Computed values

According to r2SCAN meta-GGA, cerium on the lanthanum site in amorphous lanthanum-oxygen (40 at.% La and 60 at.% O) (site-averaged, EF at VBM, μ from fcc Ce and dhcp La) (remark: the same calculation in HSE06 failed its lab check; a learned potential made the glass; a lower structure may be missing) has a defect formation energy (q = -1) of 3.38 eV.